Formula; Space group; Case; Theory; Remark; Result
PdP4; C2/c, monoclinic; -; r2SCAN; -; "formation energy relative to the convex hull 119 meV atom⁻¹; cohesive energy (E_coh) 3.71 eV per atom; DOS(E_F) 0.47 per eV per atom; γ_band 5.55 mJ/(mol K²); ρ 4.42 g/cm³"
BaCaPt2As2; P-3m1; -; r2SCAN; -; "formation energy relative to the convex hull 27 meV atom⁻¹; cohesive energy (E_coh) 4.66 eV per atom; DOS(E_F) 0.62 per eV per atom; γ_band 8.76 mJ/(mol K²); ρ 8.39 g/cm³; ΔH_f (incl. SOC) -1.102 eV per atom"
Ti2Fe2Ir2SnAl; P-4m2, tetragonal; -3% uniaxial strain along [110], other dimensions held; PBEsol+DMFT; -; γ 26.912 mJ/(mol K²)
Mn3Fe5; R-3m; (11-20) surface, 3.6 Å film; PBEsol+DMFT; not the ground state; γ 127.36 mJ/(mol K²)